Simulation summary

Formula	Space group	System	Functional	Remark	Result
HfRhIrIn	F-43m	-	DFT (r2SCAN)	-	absorption of a small sphere in water (400 to 700 nm) 12 μm²/μm³; absorption of a small sphere in water (700 to 1350 nm) 6.9 μm²/μm³
Pb<sub>2</sub>ZnNpS<sub>5</sub>	Cmc2<sub>1</sub>	-	DFT (r2SCAN)	-	site moments (Np) 2.94 μB
KPuGeO<sub>5</sub>	C2/c	-	r2SCAN shifted to the HSE06 gap	-	computed onset above band gap 0.18 eV; onset of direct absorption at 10 per μm 2.97 eV; direct absorption at 589 nm 0.00 per μm; efficiency of an ideal solar cell 0.5 μm thick by direct absorption 13.0 %
amorphous Ni55N20Al14B11	-	-	DFT (r2SCAN)	a learned potential made the glass; this method failed its lab check	total thermal conductivity (100 K) 1.56 W/(m K); total thermal conductivity (150 K) 2.22 W/(m K); total thermal conductivity (200 K) 2.84 W/(m K); total thermal conductivity (250 K) 3.44 W/(m K); total thermal conductivity (400 K) 5.20 W/(m K); total thermal conductivity (500 K) 6.36 W/(m K)
Ag<sub>2</sub>ZnIn<sub>2</sub>S<sub>5</sub>	Cm	Ag antisite on the Zn site (Ag<sub>Zn</sub>), under the most favorable growth conditions for the defect	r2SCAN with HSE06 band edges	-	formation energy with Fermi level in mid gap 0.13 eV
Y<sub>2</sub>Ni<sub>5</sub>B<sub>4</sub>	C2/m	-	DFT (r2SCAN)	-	absorption of a small sphere in water (400 to 700 nm) 19 μm²/μm³; absorption of a small sphere in water (700 to 1350 nm) 5.6 μm²/μm³
ZnCd<sub>2</sub>Se<sub>3</sub>	P3m1	uniaxially strained by -3% along [0001], zero transverse strain	DFT (r2SCAN)	-	lowest optical phonon at the zone centre (negative if imaginary) 21.28 cm⁻¹
Rb<sub>3</sub>Mg<sub>2</sub>PaO<sub>6</sub>	C2/m	-	DFT (r2SCAN)	-	distance to the next valence band 0.20 eV
BaLaMg<sub>17</sub>	R3m	-	DFT (r2SCAN)	-	electrons per atom (filled shells, Ba 5p) 6.0; band centre from the Fermi level (filled shells, Ba 5p) -13.69 eV; electrons per atom (filled shells, La 5d) 3.1; band centre from the Fermi level (filled shells, La 5d) -1.11 eV; electrons per atom (filled shells, La 4f) 0.1; band centre from the Fermi level (filled shells, La 4f) -0.73 eV
half-Heusler LuNiSb	F-43m	-	SevenNet-0 (machine-learned potential)	-	shear modulus (Hill average) 35.09 GPa; Young's modulus (Hill average) 94.25 GPa; elastic constant C11 159.5 GPa; elastic constant C12 70.37 GPa; elastic constant C44 29.89 GPa; Poisson's ratio (Hill average) 0.343
orthorhombic UBr2Cl	Cmcm, #63	-	r2SCAN+rVV10	-	quadrupole coupling size (Cl) 10.5 MHz; highest NQR line (Cl) 5.25 MHz
CeRuSiH	P4/nmm	(101) facet, 10.7 Å thick	DFT (PBEsol)	-	net moment 0.1 μB/atom
TaAlCu<sub>4</sub>	F-43m	-	DFT (r2SCAN)	-	lowest optical phonon at the zone centre (negative if imaginary) 70.59 cm⁻¹
CsPdTc<sub>2</sub>O<sub>8</sub>	C2/m	-	hybrid DFT (HSE06)	-	sizes of the largest moments within atomic spheres (Pd) 0.66 μB
Hf<sub>2</sub>TiAl<sub>3</sub>	P6<sub>3</sub>/mmc	-	DFT (r2SCAN)	-	states at the Fermi level 0.66 per eV per atom
BaSn4Sb2	R-3m	-	r2SCAN+rVV10	-	reflectance (450 nm) 62 %; reflectance (550 nm) 64 %; reflectance (633 nm) 66 %; reflectance (650 nm) 66 %
cubic Rb<sub>2</sub>TiF<sub>6</sub>	-	(110) facet, outermost layer 2 F, subsurface Rb<sub>2</sub>TiF<sub>2</sub>	DFT (r2SCAN)	-	outer atoms move out from slab middle (F) -0.09 Å
TiMnFeSb	F-43m	-	DFT (r2SCAN)	-	magnon bandwidth 1170 meV
FeNi<sub>8</sub>Pd<sub>3</sub>	Pm	-	DFT (r2SCAN)	-	states at the Fermi level per eV per atom of its element (Fe 3d) 0.48; states at the Fermi level per eV per atom of its element (Ni 3d) 0.99; states at the Fermi level per eV per atom of its element (Pd 4d) 0.46
Ga<sub>36</sub>AsN<sub>35</sub>	P3m1	-	r2SCANh	-	computed band gap 2.5 eV
ScIn<sub>2</sub>N<sub>3</sub>	P-3m1	(0001) biaxial strain, ε = -2.25%	DFT (PBEsol)	-	lowest optical phonon at the zone centre (negative if imaginary) 111.8 cm⁻¹
Nb<sub>2</sub>Ru<sub>5</sub>Ir	Amm2	-	PET-MAD-S 1.6 (machine-learned potential)	-	lowest optical phonon at the zone centre (negative if imaginary) 81.82 cm⁻¹
MgZn<sub>2</sub>As<sub>2</sub>	P-3m1	-	DFT (r2SCAN)	-	elastic constant (C11) 139 GPa; elastic constant (C12) 49.1 GPa; elastic constant (C13) 30.9 GPa; elastic constant (C33) 131 GPa; elastic constant (C44) 24.2 GPa; elastic constant (C14) -6.2 GPa
YSc<sub>3</sub>O<sub>6</sub>	Ia-3	Sc self-interstitial (Sc<sub>i</sub>)	DD-RSH-CAM	-	zero phonon line (hole capture at charge +2) 5.43 eV; relaxation energy (hole capture at charge +2) 0.85 eV; mean phonon energy (hole capture at charge +2) 73 meV; lower bound on the Huang Rhys factor (hole capture at charge +2) 11.7; classical barrier to nonradiative capture (hole capture at charge +2) 6.20 eV; emission peak if radiative (hole capture at charge +2) 4.58 eV